Within r²SCAN, ScBO3 (space group P6322) is found to have a net moment of 0.00 μB/formula unit.